Computed values

Sn3GeSe4 (Pm) by r2SCAN and r2SCAN+rVV10 (remark: signs depend on the cell's orientation) → Pockels coefficient (r33) -3.48 pm/V, Pockels coefficient (r11) 1.72 pm/V, Pockels coefficient (r62) -1.25 pm/V, Pockels coefficient (r31) -0.85 pm/V, Pockels coefficient (r51) -0.77 pm/V, Pockels coefficient (r23) -0.64 pm/V
CuAuIn$_{2}$Se$_{4}$ (I$\bar{4}$2m) by r2SCAN with spin–orbit coupling (remark: The undoped crystal's own electrons and holes change the coefficient by 10 μV/K or more up to 10¹⁹ per cm³ at 300 K, up to 10²⁰ at 600 K and up to 10²⁰ at 900 K, and the second set's often at heavier doping and lower temperature too. Those values, of which some even have their sign reversed, hang on the gap, and on giving electrons and holes the same relaxation time. r2SCAN usually makes a gap too narrow. HSE06 gives these bands a gap of 0.22 eV) → undoped Seebeck coefficient (300 K) -42 μV/K, undoped Seebeck coefficient (600 K) -29 μV/K, undoped Seebeck coefficient (900 K) -26 μV/K
PtSe (P42/mmc) by LDA → volume 21 Å³ per atom
ordered Hf$_{0.5}$Ti$_{0.5}$Pd$_{3}$ (P4/mmm) by r²SCAN → mean Bader charge (Hf) 1.85 e, mean Bader charge (Ti) 1.56 e, mean Bader charge (Pd) -0.57 e
ordered MgSnAs$_{0.5}$P$_{1.5}$ (C2) by strained cells' levels (r2SCAN, without spin-orbit coupling) → electrons' deformation potential 4.3 eV
ordered Cs$_{0.5}$Rb$_{0.5}$FeSe$_{2}$ (C2) by r2SCAN+rVV10 → hole mass (at 12° from c) 0.63 m_e, hole mass (along b) 1.1 m_e, hole mass (at 12° from the normal to the bc plane) 4.2 m_e
Ti6TaSnO (Pmn21), (112) surface by r²SCAN → surface energy 2.0 J/m²
P4$_{1}$32 Nb$_{3}$Al$_{2}$C (100)/P4/mbm Hf$_{3}$Si$_{2}$ (100) interface by r2SCAN+rVV10 → work of separation 4.69 J/m², shortest distance across 2.21 Å, contact potential 0.77 eV
zircon-type LuVO4 (I41/amd), Zr on Lu's site, in the growth that favours it most by r2SCAN with HSE06 band edges (remark: further charges may be stable) → formation energy with Fermi level at valence band top (charge +1) -3.22 eV, formation energy with Fermi level at valence band top (charge 0) 0.44 eV
LaCN2Br (P21/m) by r²SCAN → mean electronic relative permittivity 4.717, long-wavelength refractive index (mean over directions) 2.172
IrPd$_{3}$B$_{2}$ (Pm) by r²SCAN → calculated band gap with spin-orbit coupling 0.00 eV
CaBi$_{3}$O$_{6}$ (R$\bar{3}$) by r²SCAN → absorption of a small sphere in water (400 to 700 nm) 5.5 μm²/μm³, absorption of a small sphere in water (700 to 1350 nm) 13 μm²/μm³